Computed values

With DFT (r2SCAN), we obtain for the 99Ru Mössbauer spectrum of KLiRu2O8 in C2/m a δ_IS (Ru, rel. to Ru metal) of 0.76 mm/s, a Ru quadrupole coupling constant of -0.36 mm/s, a Ru-site V_zz of -4.67 ×10²¹ V/m² and a (V_xx − V_yy)/V_zz at the Ru site of 0.02.

Calculations on the (101) facet of CoYSb2 in P4/nmm, no. 129 (7.8 Å film) with optB88-vdW yield a magnetic moment per atom of 0.11 μB/atom.